With r2SCAN+rVV10, we obtain for ordered PbZr0.2Ti0.8O3 in Cmm2, no. 35 a unit cell volume of 652.5 Å³ and a number of atoms in the cell of 50. Calculations on MgZnS2 in Pmn21 with r2SCAN+rVV10 yield a unit cell volume of 167.0 Å³, a number of atoms in the cell of 8 and a volume per atom of 20.88 Å³. With WC, we obtain for Hf4AlP in I422, no. 97 a unit cell volume (12 atoms) of 221.8 Å³ and a volume per atom of 18.48 Å³. Calculations on Ta3Si in I-4, no. 82 with vdW-DF2 yield a unit cell volume of 572.3 Å³ and a number of atoms in the cell of 32. Calculations on H2IBrO2 in P-1, no. 2 with r2SCAN+D4 yield a unit cell volume (Z = 2) of 226.9 Å³. Calculations on Na2(UO2)3(P2O7)2 in P-1, no. 2 with r²SCAN yield a unit cell volume of 424.0 Å³, a number of formula units Z of 1 and a volume per atom of 14.62 Å³. Calculations on Al3SbO6 in P-31m with r2SCAN+rVV10 yield a unit cell volume of 112.0 Å³ and a number of formula units Z of 1. Calculations on SiO2 in P212121, no. 19 with GGA-PBEsol yield a unit cell volume of 179.1 Å³, a number of formula units Z of 4 and a volume per atom of 14.93 Å³. With r²SCAN, we obtain for LaAuAl in P-6m2 a unit cell volume (Z = 1) of 72.93 Å³ and a volume per atom of 24.31 Å³. With GGA-PBEsol, we obtain for H4Pb2CuO4BrCl in P4mm, no. 99 a unit cell volume of 194.1 Å³, a number of atoms in the cell of 13 and a volume per atom of 14.93 Å³. Calculations on Ca2SiO4 in Pna21, no. 33 with r²SCAN yield a unit cell volume (Z = 4) of 361.5 Å³. Calculations on SiGa in I-4m2 with LAK yield a unit cell volume of 68.04 Å³ and a number of atoms in the cell of 4. Calculations on BaMgBO3F in P-6 with DFT-LDA yield a unit cell volume of 90.21 Å³ and a number of formula units Z of 1. Calculations on In4GaP2As3 in R3m, no. 160 with PET-OMat-S (machine-learned potential) yield a unit cell volume (hexagonal axes) of 817.0 Å³ and a number of formula units Z of 3. Calculations on NaCuCl2 in P4/mmm, no. 123 with DFT-LDA yield a unit cell volume of 69.22 Å³, a number of atoms in the cell of 4 and a volume per atom of 17.31 Å³. With PET-OMat-S (machine-learned potential), we obtain for FeN in I4/mmm, no. 139 a unit cell volume of 32.84 Å³ and a number of formula units Z of 2. With r²SCAN, we obtain for Sc2Co3Ni in R-3m a unit cell volume (hexagonal axes) of 246.1 Å³ and a number of formula units Z of 3. With HSE, we obtain for ordered Sc0.25In0.5Ga0.25N in Cmmm, no. 65 a unit cell volume of 184.1 Å³ and a number of atoms in the cell of 16. Calculations on wurtzite AlN in P63mc with DFT-LDA yield a unit cell volume of 40.59 Å³ and a number of formula units Z of 2. With GGA-PBEsol, we obtain for PdAl6 in P4/mmm a unit cell volume of 117.3 Å³ and a number of atoms in the cell of 7. Calculations on Ag5Cd3 in C2/m, no. 12 with r2SCAN+rVV10 yield a unit cell volume (Z = 2) of 287.2 Å³ and a volume per atom of 17.95 Å³. With r2SCAN+rVV10, we obtain for SrRuP in P213, no. 198 a unit cell volume of 253.6 Å³ and a number of atoms in the cell of 12. With r²SCAN, we obtain for Ti3NbC2N2 in R3m, no. 160 a unit cell volume (hexagonal axes, Z = 3) of 242.9 Å³. Calculations on Sr2Bi2MnO6 in Imm2 with r²SCAN yield a unit cell volume of 352.0 Å³ and a number of formula units Z of 2. With PET-MAD-S 1.6 (machine-learned potential), we obtain for ScYAl2N4 in R3m, no. 160 a unit cell volume (hexagonal axes) of 253.6 Å³ and a number of atoms in the cell of 24. With r²SCAN, we obtain for Sc3Mn2PtGe3 in Amm2, no. 38 a unit cell volume of 309.4 Å³ and a number of atoms in the cell of 18. Calculations on KNbS3 in R3m with PET-OMat-S+D3(BJ) (machine-learned potential) yield a unit cell volume (hexagonal axes, 15 atoms) of 351.6 Å³. With GGA-PBE, we obtain for SrWO2N in Imma, no. 74 a unit cell volume (20 atoms) of 256.2 Å³. Calculations on Cs2HgSe in Fm-3m with GGA-PBEsol yield a unit cell volume of 599.7 Å³ and a number of formula units Z of 4. Calculations on BiTeCl in P63mc, no. 186 with SevenNet-0+D3(BJ) (machine-learned potential) yield a unit cell volume (Z = 2) of 194.9 Å³. Calculations on BiAs2P7 in P21/c, no. 14 with HSE yield a unit cell volume of 1161 Å³ and a number of formula units Z of 4. Calculations on YPdAs in Pnma, no. 62 with PET-OMAD-S (machine-learned potential) yield a unit cell volume (Z = 4) of 224.0 Å³ and a volume per atom of 18.67 Å³.